Calculated properties

Task: estimate the HISS result for tetragonal InMg2Zr [P4/mmm] (remark: doubtful).
Answer: mean Fermi speed 5.388 10⁵ m/s

Q: What does PBEsol give for TiAu2Al [Fm-3m]?
A: The mean Fermi speed is 4.245 10⁵ m/s, the GH is 30.10 GPa, the E_Hill is 84.89 GPa, the single-crystal elastic constant C11 is 167.2 GPa, the single-crystal elastic constant C12 is 152.3 GPa and the single-crystal elastic constant C44 is 68.82 GPa.